PET-OMat-S (machine-learned potential) predicts that Ga2Sc3InN6 [P1] has a unit-cell volume (12 atoms) of 166.8 Å³.

PBEsol gives MgZn$_6$O$_7$ [No. 160] a unit-cell volume (hexagonal axes, Z = 3) of 497.6 Å³.